{"compound": "BeCdSe2", "space_group": "#26", "method": "PET-OMat-S (machine-learned potential)", "softest optical mode frequency at q = 0 (negative if unstable) [cm^-1]": 44.21}
{"compound": "ScRhTe", "space_group": "F-43m", "method": "MACE-MPA-0 (machine-learned potential)", "atomic volume [Å^3/atom]": 20.8}
{"compound": "W6MoCr", "space_group": "#123", "method": "r2SCAN", "bulk modulus K [GPa]": 305}
{"compound": "Gd4Te7", "space_group": "#115", "method": "r2SCAN", "magnetic polarization (J = μ_0M) from r2SCAN [T]": 0.95}
{"compound": "In2GaAlAs4", "space_group": "#160", "method": "HSE06", "atomic volume [Å^3/atom]": 25.6}
{"compound": "Na2GeS3", "space_group": "#14", "method": "strained cells' levels (r²SCAN, without spin-orbit coupling)", "CBM deformation potential E_def [eV]": 1.1}
{"compound": "HgZnSe2", "space_group": "#31", "system": "mobile holes (h⁺)", "method": "r²SCAN + spin-orbit coupling", "remark": "The undoped crystal's own electrons and holes change the coefficient by 10 μV/K or more up to 10¹⁸ per cm³ at 600 K and up to 10¹⁹ at 900 K, and the second set's often at heavier doping and lower temperature too. Those values, of which some even have their sign reversed, hang on the gap, and on giving electrons and holes the same relaxation time. r2SCAN usually makes a gap too narrow. HSE06 gives these bands a gap of 0.81 eV", "600 K Seebeck coefficient when doped to 1e+18 carriers per cubic centimeter [μV/K]": 153, "600 K Seebeck coefficient when doped to 1e+19 carriers per cubic centimeter [μV/K]": 328, "600 K Seebeck coefficient when doped to 1e+20 carriers per cubic centimeter [μV/K]": 164, "600 K Seebeck coefficient when doped to 1e+21 carriers per cubic centimeter [μV/K]": 68}
{"compound": "K2Sn(NH2)6", "space_group": "R-3", "system": "K vacancy, in equilibrium with the phases into which the crystal would decompose", "method": "r²SCAN with HSE06 band edges", "remark": "further charges may be stable", "defect formation energy E^f for a mid-gap Fermi level [eV]": 2.26}